{"formula": "BaNb5O8", "sg": "P4/m", "xc": "DFT-r2SCAN", "r.m.s. velocity on the Fermi surface [10⁵ m/s]": 4.49, "plasma energy along the a direction [eV]": 2.10, "Drude plasma frequency for E ∥ b [eV]": 2.10, "c-axis plasma frequency [eV]": 2.71}
{"formula": "Ti4Ga5Al", "sg": "P4/m", "xc": "DFT-r2SCAN", "r.m.s. velocity on the Fermi surface [10⁵ m/s]": 3.78, "plasma energy along the a direction [eV]": 3.78, "Drude plasma frequency for E ∥ b [eV]": 3.78, "c-axis plasma frequency [eV]": 2.85}